a Ge/Al$_{0.6875}$Ga$_{0.3125}$As$_{0.5}$P$_{0.5}$ heterostructure, (110) orientation, at the in-plane lattice constant of Ge was studied in HSE06 with spin–orbit coupling (remark: this method failed a lab check: barrier for electrons), where its conduction band discontinuity ΔE$_c$ (positive if higher in the second layer) equals 0.058 eV.